First-principles data

| Formula | Symmetry | System | Method | Density of states within about 0.2 eV of the Fermi energy [states/eV per atom] | Near-EF spin polarization [%] | Largest single-site spin moment (m_max) [Bohr magnetons] |
|---|---|---|---|---|---|---|
| hexagonal Zr3CoAl3Sn2(10-10) slab | P-62m, #189 | 18.1 Å slab | r2SCAN meta-GGA | 0.389 | 6.81 | 1.076 |